Computed values

The (001) surface of BaLu3Ir4 (space group P4/mmm) was studied in r²SCAN, where its E_surf equals 0.5 J m⁻². The (10-10) surface plane of wurtzite cadmium selenide (film 15.2 angstroms in thickness) was studied in GGA-PBEsol (remark: doubtful: it includes the strain energy of another functional's geometry), where its E_surf equals 0.3 J m⁻².